At the r²SCAN+rVV10 level, Ba₂In₆Se₁₁ in #1 shows a net magnetic moment of 0.00 μB/formula unit.

According to rev-vdW-DF2, Sb₂Te in #164 has a net magnetic moment of 0.00 μB/formula unit.

According to r²SCAN+U, LiCaCu₃Os₃O₁₂ in #148 (remark: the magnetic order is undecided) has a net moment of 4.0 μB/formula unit.

According to r²SCAN+U, OsMoCl₈ in #3 has a net moment per formula unit of 0.00 μB.

According to PBEsol, B2 MnRh (remark: other calculations of this phase find no net moment) has a magnetic moment per formula unit of 4.03 μB.

According to LDA, C2/c clinoferrosilite (FeSiO₃) (remark: other calculations of this phase find no net moment) has a net moment of 4.0 μB/formula unit.

At the r2SCAN level, L21 Ir₂MnAl shows a magnetic moment of 0.00 μB/formula unit.

At the PBE+U level, SrCaCr₄O₈ in #71 (remark: another spin order may be lower) shows a total magnetic moment per formula unit of 12.00 μB.

At the r²SCAN+U level, Rb₃K₃CoF₈ in #166 shows a total spin moment of 3.0 μB/formula unit.

At the rVV10 level, CaMnBr₆ in #5 (remark: another spin order may be lower) shows a net magnetic moment per formula unit of 3.00 μB.

At the r2SCAN level, ZrCo₂RuB in #123 shows a net moment per formula unit of 0.00 μB.

At the r²SCAN+rVV10 level, ZrO₂ in #11 shows a total magnetic moment of 0.00 μB/formula unit.

According to LAK, MnPbAl2 in I4/mmm (remark: another spin order may be lower) has a net moment of 3.77 μB/formula unit.

At the PBEsol level, AgCrTiS₄ in #74 (remark: other calculations of this phase find no net moment) shows a net magnetic moment of 2.98 μB/formula unit.

According to r2SCAN, Mn₃Ni₁₂Ge in #123 has a magnetic moment of 17.47 μB per formula unit.

According to r2SCAN, Mg₃Zn₂O₅ in #12 has a total spin moment of 0.00 μB/formula unit.

According to r²SCAN+rVV10, HgTi₂Si₂N₅ in #187 (remark: the magnetic order is undecided) has a magnetic moment of 0.33 μB per formula unit.

According to r2SCAN, Sr₃MgZrO₆ in #167 has a net moment of 0.00 μB per formula unit.

At the r²SCAN+rVV10 level, BiSbSeBr in #166 shows a total magnetic moment per formula unit of 0.00 μB.

At the rVV10 level, LaTi₂Ga₂ in #139 (remark: another spin order may be lower) shows a net moment of 1.75 μB per formula unit.

At the r2SCAN level, Th₂Pd₂Au in #127 shows a total magnetic moment of 0.00 μB/formula unit.

According to r²SCAN+rVV10, K2HgNpCl6 in R3 has a magnetic moment of 3.0 μB/formula unit.

At the r2SCAN level, Cu₂ZnGa in #164 shows a total magnetic moment of 0.00 μB per formula unit.

At the r2SCAN level, ScCoH2 in Pmmm (remark: another spin order may be lower) shows a total spin moment of 0.74 μB per formula unit.